Q: What does r2SCAN+U give for CuCoP2O7 (space group P1, triclinic)?
A: The formation energy relative to the convex hull is 25 meV per atom and the density ρ is 4.08 g/cm3.

Task: estimate the r2SCAN result for As2Te2O9 (space group Cc, monoclinic).
Answer: formation energy relative to the convex hull 9 meV per atom, cohesive energy of the solid 3.91 eV/atom, density ρ 4.87 g/cm3 and ΔE_f with SOC -1.142 eV/atom

Q: What does r2SCAN give for BaZrN2 (space group I-42d)?
A: The formation energy relative to the convex hull is 83 meV per atom, the cohesive energy of the solid is 5.78 eV/atom and the density ρ is 5.48 g/cm3.

Task: estimate the r2SCAN+rVV10 result for C14H22N2NiO4S4 (space group P-1, triclinic).
Answer: formation energy relative to the convex hull 131 meV per atom, cohesive energy of the solid 4.50 eV/atom and density ρ 1.69 g/cm3

Task: estimate the r2SCAN+rVV10 result for CdH2Cl2 (space group C2/m).
Answer: formation energy relative to the convex hull 11 meV per atom, cohesive energy of the solid 2.57 eV/atom and density ρ 3.00 g/cm3

Task: estimate the r2SCAN+rVV10 result for CsRb5Cl6 (space group C2/m, monoclinic).
Answer: formation energy relative to the convex hull 14 meV per atom, cohesive energy of the solid 3.34 eV/atom and density ρ 2.96 g/cm3

Task: estimate the r2SCAN+U+rVV10 result for Tl3TiCl6 (space group P21/c, monoclinic).
Answer: formation energy relative to the convex hull 9 meV per atom, density ρ 5.11 g/cm3 and ΔE_f with SOC -1.415 eV/atom

Q: What does r2SCAN+U give for Rb3Ce(PO4)2 (space group P-3m1)?
A: The formation energy relative to the convex hull is 0.0 meV per atom and the density ρ is 4.06 g/cm3.